Zr4Si3Sb5 [P-4m2]; DFT (r2SCAN); average interband contribution to Im(ε) in the 800–2500 nm range 16
YPtGe$_2$ [Immm, No. 71]; DFT (r2SCAN); average interband contribution to Im(ε) in the 800–2500 nm range 22
Ta$_2$TeSe$_2$ [P2$_1$/m, No. 11]; DFT (r2SCAN); average interband contribution to Im(ε) in the 800–2500 nm range 15
Y$_3$Pd$_4$Sn$_4$ [Immm, No. 71]; DFT (r2SCAN); average interband contribution to Im(ε) in the 800–2500 nm range 23